Simulation summary

formula & symmetry & method & result \\
\hline
BaRh3IrAl4 & P4/nmm & r²SCAN+rVV10 & total spin moment 0.00 μB/formula unit \\
Mg2Si & Fm-3m & r²SCANh & magnetic moment per formula unit 0.00 μB \\